{"compound": "Hf3Si2", "space_group": "P4/mbm", "method": "hybrid DFT (HSE06)", "near-Fermi-level density of states (DOS, window half-width ≈ 0.2 eV) [states/eV per atom]": 0.473}
{"compound": "CaH2P2O7 (calcium dihydrogen pyrophosphate)", "space_group": "C2/c", "method": "DFT (r2SCAN)", "Ca RMS displacement per axis at 298 K [Å]": 0.095, "H RMS displacement per axis at 298 K [Å]": 0.156, "P RMS displacement per axis at 298 K [Å]": 0.092, "O RMS displacement per axis at 298 K [Å]": 0.120}
{"compound": "P-62m Pd2Si (10-10) grown on C2/m Nb2Se (001)", "method": "r²SCAN+rVV10", "W_sep [J/m²]": 1.64, "closest atomic contact across the interface [Å]": 2.57, "work function of the film minus that of the substrate [eV]": 1.11}
{"compound": "CoFe14Mn", "space_group": "Cmmm", "system": "-0.5% uniaxial strain parallel to [100]", "method": "DFT (PBEsol)", "magnetic moment per atom [μ_B/atom]": 2.05}
{"compound": "Ca2Ge4IrNi3", "space_group": "P-4m2", "method": "DFT (r2SCAN)", "reflectivity at 450 nm [%]": 46, "reflectivity at 550 nm [%]": 57, "reflectivity at 633 nm [%]": 60, "reflectivity at 650 nm [%]": 61}
{"compound": "AlAs5B2In2", "space_group": "Cm", "method": "DFT (PBEsol)", "mean atomic volume [Å³ per atom]": 20.4}
{"compound": "Pd6BiSb", "space_group": "P4/mmm", "method": "DFT (r2SCAN)", "absolute value of the nuclear quadrupole coupling constant of antimony [MHz]": 20.7, "highest zero-field quadrupole resonance frequency of the Sb nuclei [MHz]": 6.21}
{"compound": "PaSe3Sn", "space_group": "P2_1/m", "method": "r²SCAN+rVV10 shifted to the HSE06 gap", "calculated absorption onset relative to the band gap [eV]": 0.27, "photon energy at which the direct absorption coefficient reaches 10 μm⁻¹ [eV]": 3.21, "direct optical absorption coefficient α at λ = 589 nm [per μm]": 5.4, "maximum theoretical PV efficiency for a 0.5-micrometer-thick absorber (direct absorption only) [%]": 23.0}
{"compound": "Ca8CuPd2", "space_group": "Cm", "method": "DFT (r2SCAN)", "average QTAIM charge of Ca [e]": 1.06, "average QTAIM charge of Pd [e]": -3.00, "average QTAIM charge of Cu [e]": -2.47}
{"compound": "B4LaMo3O12", "space_group": "R32", "system": "calculated at 600 K", "method": "r²SCAN+U", "κL along a [W/m-K]": 1.8, "phonon thermal conductivity along b [W/m-K]": 1.8, "κL,c [W/m-K]": 1.7}
{"compound": "IrNi2Ta", "space_group": "Cmcm", "method": "DFT (r2SCAN)", "zz component of the Ta electric-field-gradient tensor in its principal axis system [×10²¹ V/m²]": -6.39, "absolute value of the nuclear quadrupole coupling constant of tantalum [MHz]": 490, "highest zero-field quadrupole resonance frequency of the Ta nuclei [MHz]": 105, "zz component of the Ni electric-field-gradient tensor in its principal axis system [×10²¹ V/m²]": 1.65, "asymmetry parameter of the electric field gradient at Ni": 0.77}
{"compound": "Co5Ir3", "space_group": "C2/c", "method": "DFT (r2SCAN)", "mean atomic volume [Å³ per atom]": 12.2}
{"compound": "LiLa2FeO6", "space_group": "R-3", "method": "r²SCAN+U", "mean force-constant self-term for Li [N/m]": 65, "mean force-constant self-term for La [N/m]": 161, "mean force-constant self-term for Fe [N/m]": 506, "mean force-constant self-term for O [N/m]": 171}
{"compound": "AgAl2IS3", "space_group": "Cm", "method": "DFT-LDA", "mean atomic volume [Å³ per atom]": 22.9}
{"compound": "Cl8Ga2LiTl", "space_group": "R-3", "method": "r²SCAN+rVV10 shifted to the HSE06 gap", "photon energy at which the direct absorption coefficient reaches 1 μm⁻¹ [eV]": 6.25, "calculated absorption onset relative to the band gap [eV]": 0.04, "photon energy at which the direct absorption coefficient reaches 10 μm⁻¹ [eV]": 6.39, "direct optical absorption coefficient α at λ = 589 nm [per μm]": 0.00, "maximum theoretical PV efficiency for a 0.5-micrometer-thick absorber (direct absorption only) [%]": 0.0}
{"compound": "RuPt8", "space_group": "I4/mmm", "method": "DFT (r2SCAN)", "formation energy per atom [eV per atom]": -0.01}